PET-OMat-S (machine-learned potential) predicts that Ba<sub>4</sub>Zn (I4/m, #87) has a V/N of 50.8 Å3/atom.
r2SCAN+rVV10 gives RbTl<sub>2</sub>IrBr<sub>8</sub> (P2/m, #10) a minimum Ir–Br interatomic distance of 2.46 Å, a minimum Tl–Br interatomic distance of 2.99 Å and a minimum Rb–Br interatomic distance of 3.43 Å.
HSE06 gives Sr2ThF8 (I4/mmm) a calculated band-gap energy of 9.07 eV.
HSE06 predicts that Sr<sub>2</sub>Ag<sub>2</sub>F<sub>7</sub> (C2/m, #12) has a calculated band-gap energy of 1.36 eV.
r2SCAN+rVV10 predicts that amorphous Ta<sub>0.57</sub>La<sub>0.43</sub>O<sub>2.07</sub> (remark: a learned potential made the glass) has a ρ of 7.25 g/cm3.
r2SCAN gives MnNiIr2 (P4/mmm) a formation energy from the elements of -0.21 eV atom⁻¹.
PBEsol predicts that Mg<sub>2</sub>Cd<sub>4</sub>SeTe<sub>5</sub> (P3m1, #156) (remark: without LO-TO splitting) has a highest optical phonon frequency at Γ of 296 cm⁻¹.
r2SCAN+rVV10 shifted to the HSE06 gap predicts that FrTl<sub>4</sub>Cl<sub>5</sub> (Immm, #71) has a direct-transition absorption onset at α = 1 × 10⁴ cm⁻¹ of 3.67 eV, a calculated onset energy in excess of the band gap E<sub>g</sub> of 0.10 eV, a direct-transition absorption onset at α = 10 × 10⁴ cm⁻¹ of 4.25 eV, an α<sub>direct</sub> at λ = 589 nm of 0.00 per μm and an ideal solar cell efficiency for a 0.5 μm thick absorber with direct absorption only of 0.6 %.